[r2SCAN+rVV10] monoclinic C3H6N4O5 (space group No. 14): E_hull = 612 meV per atom, cohesive energy = 4.13 eV per atom, ρ = 1.88 g/cm3
[r2SCAN+rVV10] cubic Fr2TlLaCl6 (space group No. 225): E_hull = 58 meV per atom, ρ = 4.33 g/cm3, E_form (SOC) = -2.248 eV per atom